Simulation summary

TlCuIO6 (P312) by DFT-r2SCAN → energy above hull 15 meV/atom, cohesive energy 3.20 eV/atom, states at Fermi level 0.17 per eV per atom, unenhanced Sommerfeld coefficient 3.51 mJ/(mol K²), density 7.37 g/cm³, formation energy with spin-orbit coupling -0.481 eV/atom